Calculated properties

According to HSE, Li3SmBi2 (P-3m1, #164) has a undoped conductivity over relaxation time (300 K) of 2.6 ×10¹⁸ per Ω m s, a undoped conductivity over relaxation time (600 K) of 5.8 ×10¹⁸ per Ω m s and a undoped conductivity over relaxation time (900 K) of 9.8 ×10¹⁸ per Ω m s.
At the r2SCAN with spin–orbit coupling level, ordered Hg0.5Cd0.5Se (Pmn21, #31) (remark: The undoped crystal's own electrons and holes change the coefficient by 10 μV/K or more up to 10¹⁸ per cm³ at 300 K, up to 10¹⁹ at 600 K and up to 10²⁰ at 900 K, and the second set's often at heavier doping and lower temperature too. Those values, of which some even have their sign reversed, hang on the gap, and on giving electrons and holes the same relaxation time. r2SCAN usually makes a gap too narrow. HSE06 gives these bands a gap of 0.56 eV) shows a undoped conductivity over relaxation time (c, 300 K) of 0.093 ×10¹⁸ per Ω m s, a undoped conductivity over relaxation time (c, 600 K) of 0.62 ×10¹⁸ per Ω m s and a undoped conductivity over relaxation time (c, 900 K) of 1.5 ×10¹⁸ per Ω m s.
At the r2SCAN with spin–orbit coupling level, Ag2CdSnS4 (Pmn21, #31) (remark: The undoped crystal's own electrons and holes change the coefficient by 10 μV/K or more up to 10¹⁹ per cm³ at 900 K, and the second set's often at heavier doping and lower temperature too. Those values hang on the gap, and on giving electrons and holes the same relaxation time. r2SCAN usually makes a gap too narrow. HSE06 gives these bands a gap of 1.41 eV) shows a undoped conductivity over relaxation time (600 K) of 0.0030 ×10¹⁸ per Ω m s and a undoped conductivity over relaxation time (900 K) of 0.063 ×10¹⁸ per Ω m s.
At the HSE06 with spin–orbit coupling level, Cs2In3 (I4/mmm, #139) shows a undoped conductivity over relaxation time (300 K) of 0.21 ×10¹⁸ per Ω m s, a undoped conductivity over relaxation time (600 K) of 1.9 ×10¹⁸ per Ω m s and a undoped conductivity over relaxation time (900 K) of 4.6 ×10¹⁸ per Ω m s.
According to r2SCAN with spin–orbit coupling, HfNb3O6 (R-3) (remark: The undoped crystal's own electrons and holes change the coefficient by 10 μV/K or more up to 10¹⁸ per cm³ at 900 K, and the second set's often at heavier doping and lower temperature too. Those values hang on the gap, and on giving electrons and holes the same relaxation time. r2SCAN usually makes a gap too narrow. HSE06 gives these bands a gap of 2.00 eV) has a undoped conductivity over relaxation time (a, 900 K) of 0.0043 ×10¹⁸ per Ω m s and a undoped conductivity over relaxation time (c, 900 K) of 0.0025 ×10¹⁸ per Ω m s.
According to HSE06 with spin–orbit coupling, In2Ga3As3S3 (Pmm2) has a undoped conductivity over relaxation time (900 K) of 0.00011 ×10¹⁸ per Ω m s.
At the HSE06 with spin–orbit coupling level, Cu2BeGeS4 (I-42m, #121) shows a undoped conductivity over relaxation time (a, 900 K) of 0.00090 ×10¹⁸ per Ω m s and a undoped conductivity over relaxation time (c, 900 K) of 0.00041 ×10¹⁸ per Ω m s.
According to r2SCAN with spin–orbit coupling, Cu2ZnSiSe3S (Cm, #8) (remark: The undoped crystal's own electrons and holes change the coefficient by 10 μV/K or more up to 10¹⁸ per cm³ at 900 K, and the second set's often at heavier doping and lower temperature too. Those values hang on the gap, and on giving electrons and holes the same relaxation time. r2SCAN usually makes a gap too narrow. HSE06 gives these bands a gap of 1.75 eV) has a undoped conductivity over relaxation time (600 K) of 0.00030 ×10¹⁸ per Ω m s and a undoped conductivity over relaxation time (900 K) of 0.015 ×10¹⁸ per Ω m s.
According to HSE06 with spin–orbit coupling, HgZn2Se3 (Cc, #9) has a undoped conductivity over relaxation time (best conducting, 900 K) of 0.0014 ×10¹⁸ per Ω m s, a undoped conductivity over relaxation time (second, 900 K) of 0.0013 ×10¹⁸ per Ω m s and a undoped conductivity over relaxation time (third, 900 K) of 0.0013 ×10¹⁸ per Ω m s.
At the HSE06 with spin–orbit coupling level, IrGa2 (Cmcm, #63) shows a undoped conductivity over relaxation time (c, 300 K) of 130 ×10¹⁸ per Ω m s, a undoped conductivity over relaxation time (c, 600 K) of 120 ×10¹⁸ per Ω m s and a undoped conductivity over relaxation time (c, 900 K) of 120 ×10¹⁸ per Ω m s.
According to r2SCAN with spin–orbit coupling, HgZnTe2 (I-42d) (remark: The undoped crystal's own electrons and holes change the coefficient by 10 μV/K or more up to 10¹⁸ per cm³ at 600 K and up to 10¹⁹ at 900 K, and the second set's often at heavier doping and lower temperature too. Those values, of which some even have their sign reversed, hang on the gap, and on giving electrons and holes the same relaxation time. r2SCAN usually makes a gap too narrow. HSE06 gives these bands a gap of 0.79 eV) has a undoped conductivity over relaxation time (a, 300 K) of 0.00081 ×10¹⁸ per Ω m s, a undoped conductivity over relaxation time (a, 600 K) of 0.076 ×10¹⁸ per Ω m s, a undoped conductivity over relaxation time (a, 900 K) of 0.41 ×10¹⁸ per Ω m s, a undoped conductivity over relaxation time (c, 300 K) of 0.00079 ×10¹⁸ per Ω m s, a undoped conductivity over relaxation time (c, 600 K) of 0.073 ×10¹⁸ per Ω m s and a undoped conductivity over relaxation time (c, 900 K) of 0.39 ×10¹⁸ per Ω m s.
According to r2SCAN with spin–orbit coupling, CdGaSbS (R3m, #160) (remark: The undoped crystal's own electrons and holes change the coefficient by 10 μV/K or more up to 10¹⁸ per cm³ at 600 K and up to 10¹⁹ at 900 K, and the second set's often at heavier doping and lower temperature too. Those values hang on the gap, and on giving electrons and holes the same relaxation time. r2SCAN usually makes a gap too narrow. HSE06 gives these bands a gap of 0.68 eV) has a undoped conductivity over relaxation time (300 K) of 0.00066 ×10¹⁸ per Ω m s, a undoped conductivity over relaxation time (600 K) of 0.060 ×10¹⁸ per Ω m s and a undoped conductivity over relaxation time (900 K) of 0.35 ×10¹⁸ per Ω m s.
According to r2SCAN with spin–orbit coupling, tantalum diarsenide (C2/m, #12) (remark: The undoped crystal's own electrons and holes change the coefficient by 10 μV/K or more up to 10²⁰ per cm³ at 300 K, up to 10²⁰ at 600 K and up to 10²¹ at 900 K, and the second set's often at heavier doping and lower temperature too. Those values, of which some even have their sign reversed, hang on the overlap, and on giving electrons and holes the same relaxation time. r2SCAN can close a real gap. HSE06 gives these bands no gap) has a undoped conductivity over relaxation time (300 K) of 20 ×10¹⁸ per Ω m s, a undoped conductivity over relaxation time (600 K) of 27 ×10¹⁸ per Ω m s and a undoped conductivity over relaxation time (900 K) of 35 ×10¹⁸ per Ω m s.
According to r2SCAN with spin–orbit coupling, In2SnS (I-42d, #122) (remark: The undoped crystal's own electrons and holes change the coefficient by 10 μV/K or more up to 10¹⁹ per cm³ at 300 K, up to 10²⁰ at 600 K and up to 10²⁰ at 900 K, and the second set's often at heavier doping and lower temperature too. Those values, of which some even have their sign reversed, hang on the gap, and on giving electrons and holes the same relaxation time. r2SCAN can close a real gap. HSE06 gives these bands a gap of 0.25 eV) has a undoped conductivity over relaxation time (300 K) of 0.66 ×10¹⁸ per Ω m s, a undoped conductivity over relaxation time (600 K) of 1.8 ×10¹⁸ per Ω m s and a undoped conductivity over relaxation time (900 K) of 3.3 ×10¹⁸ per Ω m s.
According to r2SCAN with spin–orbit coupling, CaPb2UO6 (P21/c, #14) has a undoped conductivity over relaxation time (best conducting, 900 K) of 0.00049 ×10¹⁸ per Ω m s, a undoped conductivity over relaxation time (second, 900 K) of 0.00045 ×10¹⁸ per Ω m s and a undoped conductivity over relaxation time (third, 900 K) of 0.00031 ×10¹⁸ per Ω m s.
At the HSE06 with spin–orbit coupling level, ordered Sn0.5Ge0.5Te (R3m, #160) shows a undoped conductivity over relaxation time (300 K) of 0.87 ×10¹⁸ per Ω m s, a undoped conductivity over relaxation time (600 K) of 3.7 ×10¹⁸ per Ω m s and a undoped conductivity over relaxation time (900 K) of 8.1 ×10¹⁸ per Ω m s.